First-principles data

With r²SCAN, with polar phonons by Feynman's polaron, we obtain for ZnSO4 (space group I-4) a mass of the electrons' large polaron of 1.022 mₑ.
Calculations on Ba2CaP2 (space group Ibam) with r²SCAN, with polar phonons by Feynman's polaron yield a mass of the electrons' large polaron of 0.473 mₑ and a mass of the holes' large polaron of 0.575 mₑ.
With r²SCAN, with polar phonons by Feynman's polaron, we obtain for Al4CO4 (space group Cm) a mass of the electrons' large polaron of 0.475 mₑ.
With r²SCAN, with polar phonons by Feynman's polaron, we obtain for LiZr2N3 (space group Immm) a mass of the electrons' large polaron of 0.443 mₑ.